Computed values

At the DFT (r2SCAN) level, Ag3Al4La2Mg [No. 115] shows an energy above hull of 58 meV/atom, a cohesive energy of 3.61 eV/atom, a states at Fermi level of 0.51 per eV per atom, an unenhanced Sommerfeld coefficient of 12.1 mJ/(mol K²) and a density of 5.56 g/cm³. At the PBEsol+DMFT level, Co3LuScTi [No. 12] shows an electronic heat capacity coefficient γ of 20.118 mJ/(mol K²). At the DFT (r2SCAN) level, TaV6W5 [No. 71] shows an energy above hull of 54 meV/atom, a cohesive energy of 6.38 eV/atom, a states at Fermi level of 0.98 per eV per atom, an unenhanced Sommerfeld coefficient of 27.7 mJ/(mol K²), a density of 13.32 g/cm³ and a formation energy with spin-orbit coupling of -0.050 eV/atom. According to r2SCAN+U, F6MgNi2 [No. 162] has a vibrational entropy (50 K) of 7.2 J/(mol K), a vibrational entropy (100 K) of 36.9 J/(mol K), a vibrational entropy (200 K) of 115.2 J/(mol K), a vibrational entropy (298 K) of 182.7 J/(mol K), a vibrational entropy (600 K) of 324.0 J/(mol K) and a vibrational entropy (1000 K) of 435.6 J/(mol K). According to PBEsol+DMFT, SrRhO3 [P63/mmc] has an electronic heat capacity coefficient γ of 7.320 mJ/(mol K²). According to PBEsol+DMFT, Ta5V2 [R-3m] has an electronic heat capacity coefficient γ of 27.720 mJ/(mol K²). At the DFT (r2SCAN) level, CuGaV2 [No. 123] shows an energy above hull of 0.0 meV/atom, a cohesive energy of 4.25 eV/atom, a states at Fermi level of 0.43 per eV per atom, an unenhanced Sommerfeld coefficient of 4.00 mJ/(mol K²) and a density of 7.32 g/cm³. At the DFT (r2SCAN) level, Mn3SnC [Pm-3m] shows a vibrational entropy (50 K) of 10.5 J/(mol K), a vibrational entropy (100 K) of 42.0 J/(mol K), a vibrational entropy (200 K) of 98.0 J/(mol K), a vibrational entropy (298 K) of 139.5 J/(mol K), a vibrational entropy (600 K) of 220.0 J/(mol K) and a vibrational entropy (1000 K) of 282.0 J/(mol K).